Within the filling of voids (a learned potential's choice of filling), ScV$_6$O$_8$ in I$\bar{4}$2m, no. 121 (element: Li) is found to have an incorporated Li content x (atoms/f.u.) of 1.